DFT results

[DFT (PBEsol)] MgTe (R3m): unit-cell volume (hexagonal axes) = 600.8 Å³, number of atoms in the cell = 18, volume per atom = 33.38 Å³
[DFT (r2SCAN)] BaSr2Pb3Se6 (barium strontium lead selenide) (No. 12): unit-cell volume (Z = 2) = 750.7 Å³
[rigid-ion Morse (force field)] ordered Ge0.5Si0.5O2 (No. 150): unit-cell volume = 218.3 Å³, number of atoms in the cell = 12
[HSEsol] Ag16Ga8Al8Se31S (No. 1): unit-cell volume = 1533 Å³, number of formula units Z = 1, volume per atom = 23.95 Å³
[DFT (r2SCAN)] K2Bi2O5 (potassium bismuth oxide) (No. 1): unit-cell volume = 175.8 Å³, number of formula units Z = 1
[DFT (r2SCAN)] Pt2CuAu intermetallic (No. 12): unit-cell volume (Z = 2) = 119.8 Å³
[r2SCAN+rVV10] Lu5Sn3O (lutetium tin oxide) (No. 140): unit-cell volume = 844.6 Å³, number of atoms in the cell = 36
[DFT (PBEsol)] MgCdScN (magnesium cadmium scandium nitride) (No. 10): unit-cell volume (8 atoms) = 140.8 Å³